Calculated properties

KO4Cl(001) surface (Pnma), d_slab = 7.3 Å | HSE06@PBE | computed band gap: 7.65 eV [lab value: bulk KO4Cl (Pnma): band gap = 6.0 eV (approximate value)]
TiAl3-type NbGa3 | WC | computed band gap: 0.00 eV
Y2AlSi2 (Immm) | SCAN | computed band gap: 0.00 eV
ordered Ge0.25Si0.75 (P3m1), -1% uniaxial deformation along [0001] | GFN1-xTB (tight binding) | computed band gap: 0.36 eV
Rb2LiNbS4 (Fddd) | r²SCAN+rVV10 | computed band gap: 2.63 eV
KClF2 (P4/mmm) | r²SCAN+rVV10 | computed band gap: 2.73 eV
FeV2O5 (P1) | r²SCAN+U | computed band gap: 0.38 eV
LaAgZn3 (Cmcm) | r2SCAN meta-GGA | computed band gap: 0.00 eV
RbKAsP2 (Fmmm) | HSE06 hybrid DFT | computed band gap: 1.07 eV
BiBr3, sheet | DFT-LDA | computed band gap: 2.85 eV
LuAgF4 (P4/nbm) | r2SCAN meta-GGA | computed band gap: 3.09 eV
RbSb (P212121) | HSE06 hybrid DFT | computed band gap: 1.13 eV [lab value: band gap = 0.88 eV]
ScCo6P4 (P-6m2) | r2SCAN meta-GGA | computed band gap: 0.00 eV
barium hydride (BaH2) (P63/mmc) | G0W0 with spin-orbit coupling | computed band gap: 3.59 eV
K3NCl6 (C2/m) | HSE06 hybrid DFT | computed band gap: 3.80 eV
ThFe2SiC (Cmcm) | r2SCAN meta-GGA | computed band gap: 0.00 eV